Calculated properties

Task: estimate the r2SCAN+rVV10 result for Zn2HgK2Se4 (C2/m).
Answer: electric field gradient Vzz at K 0.53 ×10²¹ V/m², quadrupole asymmetry parameter for potassium 0.64, magnitude of e²qQ/h at the K site 0.767 MHz, highest ν_NQR(K) 0.409 MHz, electric field gradient Vzz at Zn -2.86 ×10²¹ V/m² and quadrupole asymmetry parameter for zinc 0.87

Q: What does DFT-r2SCAN give for AlGa4Zn (C2/c)?
A: The electric field gradient Vzz at Zn is 3.97 ×10²¹ V/m², the quadrupole asymmetry parameter for zinc is 0.49, the magnitude of e²qQ/h at the Zn site is 11.7 MHz, the highest ν_NQR(Zn) is 3.37 MHz, the electric field gradient Vzz at Al is 1.02 ×10²¹ V/m² and the quadrupole asymmetry parameter for aluminum is 0.52.

Q: What does DFT-r2SCAN give for Cs3Au2F (Cmcm)?
A: The electric field gradient Vzz at F is 0.163 ×10²¹ V/m² and the quadrupole asymmetry parameter for fluorine is 0.86.

Task: estimate the DFT-r2SCAN result for Fe3Mo2Ge (R-3m).
Answer: electric field gradient Vzz at Ge -5.26 ×10²¹ V/m², quadrupole asymmetry parameter for germanium 0.00, magnitude of e²qQ/h at the Ge site 24.9 MHz and highest ν_NQR(Ge) 4.16 MHz

Task: estimate the DFT-r2SCAN result for IrCo3La2Si4 (P-4m2).
Answer: electric field gradient Vzz at La -6.29 ×10²¹ V/m², quadrupole asymmetry parameter for lanthanum 0.15, magnitude of e²qQ/h at the La site 31.3 MHz and highest ν_NQR(La) 6.70 MHz

Q: What does r2SCAN+rVV10 give for AgY2Se (R-3m)?
A: The electric field gradient Vzz at Y is 0.02 ×10²¹ V/m², the electric field gradient Vzz at Ag is -8.83 ×10²¹ V/m², the quadrupole asymmetry parameter for silver is 0.00, the electric field gradient Vzz at Se is -0.33 ×10²¹ V/m² and the quadrupole asymmetry parameter for selenium is 0.00.

Task: estimate the r2SCAN+rVV10 result for ZnBaTlBr5 (C2/c).
Answer: electric field gradient Vzz at Tl 14.1 ×10²¹ V/m², quadrupole asymmetry parameter for thallium 0.64, electric field gradient Vzz at Ba -9.50 ×10²¹ V/m², quadrupole asymmetry parameter for barium 0.38, magnitude of e²qQ/h at the Ba site 54.2 MHz and highest ν_NQR(Ba) 27.8 MHz

Task: estimate the DFT-r2SCAN result for ZnCu2F8 (P4/mcc).
Answer: electric field gradient Vzz at Zn 0.69 ×10²¹ V/m², quadrupole asymmetry parameter for zinc 0.00, magnitude of e²qQ/h at the Zn site 2.02 MHz, highest ν_NQR(Zn) 0.607 MHz, electric field gradient Vzz at Cu -24.1 ×10²¹ V/m² and quadrupole asymmetry parameter for copper 0.04

Q: What does DFT-r2SCAN give for Ta5NbMo4 (P4/mmm)?
A: The electric field gradient Vzz at Nb is -0.76 ×10²¹ V/m², the quadrupole asymmetry parameter for niobium is 0.00, the magnitude of e²qQ/h at the Nb site is 5.86 MHz and the highest ν_NQR(Nb) is 0.977 MHz.

Task: estimate the r2SCAN+rVV10 result for defect chalcopyrite Al2ZnTe4.
Answer: electric field gradient Vzz at Zn 0.22 ×10²¹ V/m², quadrupole asymmetry parameter for zinc 0.00, magnitude of e²qQ/h at the Zn site 0.652 MHz, highest ν_NQR(Zn) 0.196 MHz, electric field gradient Vzz at Te -24.4 ×10²¹ V/m² and quadrupole asymmetry parameter for tellurium 0.37

Task: estimate the DFT-r2SCAN result for Ga8Ag2Pd (C2/m).
Answer: electric field gradient Vzz at Ag 5.59 ×10²¹ V/m² and quadrupole asymmetry parameter for silver 0.36

Q: What does r2SCAN+rVV10 give for PtRh3Ba8 (R-3m)?
A: The electric field gradient Vzz at Rh is -3.16 ×10²¹ V/m² and the quadrupole asymmetry parameter for rhodium is 0.04.

Task: estimate the DFT-r2SCAN result for Rh5NiV6 (Immm).
Answer: electric field gradient Vzz at Ni 0.42 ×10²¹ V/m², quadrupole asymmetry parameter for nickel 0.15, magnitude of e²qQ/h at the Ni site 1.65 MHz and highest ν_NQR(Ni) 0.830 MHz

Task: estimate the r2SCAN+rVV10 result for CuYTe2 (P-421m).
Answer: electric field gradient Vzz at Y -4.45 ×10²¹ V/m², quadrupole asymmetry parameter for yttrium 0.43, electric field gradient Vzz at Cu 1.61 ×10²¹ V/m², quadrupole asymmetry parameter for copper 0.00, magnitude of e²qQ/h at the Cu site 8.57 MHz and highest ν_NQR(Cu) 4.28 MHz

Q: What does DFT-r2SCAN give for Y3Ca2Si3O13 (P63/m)?
A: The electric field gradient Vzz at Ca is -2.93 ×10²¹ V/m², the quadrupole asymmetry parameter for calcium is 0.00, the magnitude of e²qQ/h at the Ca site is 2.89 MHz, the highest ν_NQR(Ca) is 0.619 MHz, the electric field gradient Vzz at Y is -6.74 ×10²¹ V/m² and the quadrupole asymmetry parameter for yttrium is 0.46.

Q: What does r2SCAN+U give for HfFeBi2O6 (P21/c)?
A: The electric field gradient Vzz at Bi is 11.2 ×10²¹ V/m², the quadrupole asymmetry parameter for bismuth is 0.95, the magnitude of e²qQ/h at the Bi site is 114 MHz, the highest ν_NQR(Bi) is 17.5 MHz, the electric field gradient Vzz at Fe is 15.8 ×10²¹ V/m² and the quadrupole asymmetry parameter for iron is 0.41.